Simulation summary

Fm-3m MgO(100) on Fd-3m Ge(100) / r²SCAN+rVV10 / interface dipole -0.234 eV
P-3m1 CaCd2As2(0001) on F-43m ZnTe(111)A, fit 2 / r²SCAN+rVV10 / interface dipole -0.298 eV